Simulation summary

Rb2CaBe2Se4 [C2/m] | r²SCAN+rVV10 | mean Bader charge (Rb) 0.79 e | mean Bader charge (Ca) 1.47 e | mean Bader charge (Be) 1.63 e | mean Bader charge (Se) -1.58 e
NaCl-type SnAs | r2SCAN | mean Bader charge (Sn) 0.74 e | mean Bader charge (As) -0.74 e